DFT results

1. B2 AuZn: PET-MAD-S 1.6 (machine-learned potential) conventional cell volume 31.20 Å³, number of formula units Z 1
2. MgTiCuGa (space group Pmmm): PET-OMat-S (machine-learned potential) conventional cell volume 63.04 Å³, number of atoms in the cell 4, volume per atom 15.76 Å³
3. Ge3Si2C (space group Cm): DFT-PBEsol conventional cell volume 210.8 Å³, number of atoms in the cell 12
4. Ba2Pd5P4 (space group Fmmm): DFT-r2SCAN conventional cell volume (44 atoms) 879.6 Å³
5. Cs4Pt2S2TeSe (space group Cm): PET-OMAD-S (machine-learned potential) conventional cell volume (20 atoms) 620.2 Å³
6. Zr2Pt6B (space group Fm-3m): DFT-r2SCAN conventional cell volume (Z = 4) 565.5 Å³
7. TiWRh2 (space group P4/mmm): DFT-PBE conventional cell volume (Z = 1) 59.88 Å³
8. K6AsBi (space group P-6m2): MACE-MPA-0 (machine-learned potential) conventional cell volume (8 atoms) 334.6 Å³
9. CN (space group Pnnm): B3LYP conventional cell volume (8 atoms) 49.61 Å³
10. ordered TaSe0.5S0.5 (space group P-6m2): PET-MAD-S 1.6 (machine-learned potential) conventional cell volume 64.92 Å³, number of atoms in the cell 4
11. WV2C2Si (space group P63/mmc): SCAN+rVV10 conventional cell volume (Z = 2) 131.4 Å³
12. BaPt2 (space group P4332): DFT-PBE conventional cell volume (12 atoms) 331.1 Å³